| compound | space group | functional | remark | result |
|---|---|---|---|---|
| Y2Ag2SeS3 | Cm, no. 8 | r2SCAN meta-GGA | signs depend on the cell's orientation | r33 (electronic contribution) 0.74 pm/V; r51 (electronic contribution) -0.11 pm/V; r11 (electronic contribution) 0.37 pm/V; r13 (electronic contribution) -0.11 pm/V; r53 (electronic contribution) -0.47 pm/V; r42 (electronic contribution) 0.19 pm/V |
| CdZnGe2P4 | I-4, no. 82 | r2SCAN meta-GGA | signs depend on the cell's orientation | r63 (electronic contribution) -3.87 pm/V; r41 (electronic contribution) -3.77 pm/V; r13 (electronic contribution) -0.12 pm/V; r51 (electronic contribution) -0.12 pm/V |